Experimentally, ZnTe (F-43m) has a Poisson's ratio of 0.31 and a longitudinal speed of sound of 3.8 km/s (298 K). We ran DFT-PBEsol on wurtzite ZnTe (P63mc) and found that its c$_{13}$ is 27.32 GPa, its c$_{33}$ is 99.86 GPa, its c$_{44}$ is 19.54 GPa, its ν$_H$ is 0.296, its longitudinal wave speed c$_L$ in a polycrystal is 3.783 km/s and its speed of sound (shear waves, polycrystal) is 2.034 km/s.